[r2SCAN+rVV10 with HSE06 band edges] Li2S(110) (Fm-3m)/PtP2(110) (Pa-3): VBO (Li2S − PtP2) = -1.64 eV, CBO (Li2S − PtP2) = 0.923 eV
[r2SCAN+rVV10 with HSE06 band edges] GaN(110) (F-43m)/BP(110) (F-43m): VBO (GaN − BP) = -1.97 eV